First-principles data

C34H28N4 in C2/m, No. 12 by r²SCAN+rVV10 -> hole mass (along b) 9.3 m_e
FrTl(SO4)2 in R-3, No. 148 by r2SCAN -> hole mass (in the ab plane) 5.7 m_e, hole mass (along c) 6.2 m_e
ammonium metaarsenite (NH4AsO2) in P2_1/c, No. 14 by r²SCAN+rVV10 -> hole mass (along b) 1.2 m_e, hole mass (at 3° from the normal to the ab plane) 4.6 m_e, hole mass (at 3° from a) 12 m_e
Ni6OF11 in Amm2 by r²SCAN+U -> hole mass (along a) 1.1 m_e
cinnabar-type mercuric oxide by r²SCAN+rVV10 -> hole mass (in the ab plane) 2.1 m_e, hole mass (along c) 1.5 m_e